DFT results

Calculations on sodium trichlorostannate (NaSnCl3) [R3c] with r²SCAN yield a volume of the conventional unit cell (hexagonal axes, Z = 6) of 906.3 Å³.
With GGA-PBEsol, we obtain for TaW7 [P2/m] a cell volume (Z = 1) of 127.3 Å³.
Calculations on Ba3Cu4As4 [Immm] with r²SCAN yield a unit cell volume of 484.4 Å³ and a number of formula units Z of 2.
Calculations on B2S2O9 [C2] with r²SCAN+rVV10 yield a cell volume V of 271.7 Å³, a number of atoms in the cell of 26 and a volume per atom of 10.45 Å³.
With GGA-PBEsol, we obtain for Ca3Rh2H9 [P-3m1] a cell volume of 138.2 Å³ and a number of atoms in the cell of 14.
Calculations on ordered Si0.75Ge0.25O2 [P3m1] with GGA-PBE yield a unit cell volume of 219.2 Å³ and a number of atoms in the cell of 12.
Calculations on NbV3O8 [Cm] with HSE yield a conventional cell volume (24 atoms) of 290.2 Å³.
With r²SCAN, we obtain for LaCo2Ir2B4 [P-4] a volume of the unit cell (Z = 2) of 214.4 Å³.
With MACE-MPA-0 (machine-learned potential), we obtain for KNaFeF4 [Fmm2] a unit cell volume of 448.5 Å³, a number of formula units Z of 4 and a volume per atom of 16.02 Å³.
Calculations on Tl4O4ClFI2 [Fmm2] with DFT-LDA yield a cell volume V (Z = 4) of 1047 Å³.
Calculations on vanadium(III) oxyfluoride (VOF) [Pnma] with r²SCAN yield a cell volume V (12 atoms) of 117.9 Å³.
With r²SCAN, we obtain for Mo3GaSi5 [P2] a volume of the conventional unit cell of 244.8 Å³ and a number of atoms in the cell of 18.
With HSE06+D3, we obtain for InAt3 [C2/m] a cell volume V (Z = 4) of 706.5 Å³.
With GGA-PBE, we obtain for CaSc2Te4 [R-3m] a unit-cell volume (hexagonal axes) of 672.8 Å³ and a number of formula units Z of 3.
With GGA-PBE, we obtain for antifluorite dimagnesium germanide [Fm-3m] a unit cell volume of 264.9 Å³, a number of atoms in the cell of 12 and a volume per atom of 22.07 Å³.
Calculations on HfTiO6 [Pm] with rVV10 yield a unit cell volume (8 atoms) of 88.83 Å³ and a volume per atom of 11.10 Å³.
With GGA-PBEsol, we obtain for Ru3Ir [Pmm2] a volume of the conventional unit cell of 53.95 Å³ and a number of formula units Z of 1.
Calculations on Au4InSn2Sb [I4/mmm] with r²SCAN yield a cell volume V (16 atoms) of 368.1 Å³.
With GGA-PBEsol, we obtain for PdFe [Pm-3m] (remark: not the ground state) a unit-cell volume of 27.11 Å³ and a number of formula units Z of 1.
Calculations on La2N3 [Cmcm] with r²SCAN yield a unit cell volume (20 atoms) of 332.2 Å³.
With r²SCAN+D3(BJ), we obtain for C5H5FIN [P21/m] a cell volume V of 352.0 Å³ and a number of atoms in the cell of 26.
Calculations on MgCu5 [P-62m] with EAM (force field) yield a unit cell volume (6 atoms) of 84.88 Å³ and a volume per atom of 14.15 Å³.
Calculations on AuIrS2 [R-3m] with GGA-PBEsol yield a conventional cell volume (hexagonal axes, Z = 3) of 226.2 Å³.
Calculations on W2PtNi [Pmm2] with HISS yield a unit cell volume (4 atoms) of 56.10 Å³.
With rVV10, we obtain for Sr2Pd4As3Pb [P-4m2] a cell volume (Z = 1) of 222.1 Å³ and a volume per atom of 22.21 Å³.
Calculations on InGa2Sn [Fm-3m] with HSE yield a volume of the unit cell of 366.6 Å³ and a number of atoms in the cell of 16.
Calculations on Nd4Ge2SeS [I-4m2] with r²SCAN+rVV10 yield a cell volume of 425.8 Å³, a number of formula units Z of 2 and a volume per atom of 26.61 Å³.
With r²SCAN+rVV10, we obtain for WNi3P5 [P21/m] a unit cell volume (Z = 8) of 946.1 Å³.
Calculations on Mn2InGa2 [Cmmm] with r²SCAN (remark: not the ground state; doubtful) yield a volume of the unit cell of 169.2 Å³, a number of formula units Z of 2 and a volume per atom of 16.92 Å³.
With r²SCAN+rVV10, we obtain for C6H8Cl2N2Pt [P2/c] a cell volume V of 425.6 Å³, a number of formula units Z of 2 and a volume per atom of 11.20 Å³.
With SevenNet-l3i5 (machine-learned potential), we obtain for Mo3Si4C7 [R3m] a unit-cell volume (hexagonal axes) of 484.7 Å³ and a number of atoms in the cell of 42.
With r²SCAN, we obtain for Cu2CdSiO4 [Pc] a cell volume V (Z = 2) of 188.5 Å³ and a volume per atom of 11.78 Å³.